Computed values

Formula; Space group; Method; Result
Rb2LiBi; Cmcm; MACE-MPA-0 (machine-learned potential); wavenumber of the lowest-lying optical phonon at the Brillouin zone centre (negative if imaginary) 36.06 cm⁻¹
Cs₂KWF₆; Fm3̄m; PET-MAD-S 1.6 (machine-learned potential); wavenumber of the lowest-lying optical phonon at the Brillouin zone centre (negative if imaginary) -31.60 cm⁻¹
WRh; P4/mmm; GGA-PBEsol; "wavenumber of the lowest-lying optical phonon at the Brillouin zone centre (negative if imaginary) 142.3 cm⁻¹; e-ph resistivity at 300 K (I ∥ ab) 6.743 micro-ohm cm; 300 K lattice-scattering resistivity along c 6.934 micro-ohm cm; electron-phonon interaction constant lambda 0.330; electron mean free path at 300 K 13.18 nm"
Hg6S5Se; C2/m; r²SCAN; wavenumber of the lowest-lying optical phonon at the Brillouin zone centre (negative if imaginary) -144.0 cm⁻¹
Li₃AuSe₂; R3̄c; GGA-PBEsol; "wavenumber of the lowest-lying optical phonon at the Brillouin zone centre (negative if imaginary) 43.89 cm⁻¹; mean high-frequency relative permittivity 6.820; static refractive index n(0) averaged over directions 2.611; birefringence Δn (ne − no) 0.665"
Sc2SiO5; Cmc21; GGA-PBEsol; wavenumber of the lowest-lying optical phonon at the Brillouin zone centre (negative if imaginary) 130.3 cm⁻¹
SrInN; P4/nmm; HSE; wavenumber of the lowest-lying optical phonon at the Brillouin zone centre (negative if imaginary) 83.71 cm⁻¹
MnRh5In4; P4/mmm; MACE-MPA-0 (machine-learned potential); wavenumber of the lowest-lying optical phonon at the Brillouin zone centre (negative if imaginary) 54.54 cm⁻¹